{"formula": "Pt2In6Te", "sg": "I4/mmm, #139", "xc": "DFT-PBE", "cell volume per atom [Å³/atom]": 26.3}
{"formula": "KBaPo3", "sg": "Cmcm, #63", "xc": "r2SCAN+rVV10", "width of the photon-energy range with indefinite permittivity [eV]": 2.89, "CIELAB chroma": 6, "L*": 70, "colour coordinate a*": -3, "b*": 5, "smallest eigenvalue of the plasma frequency tensor [eV]": 0.43}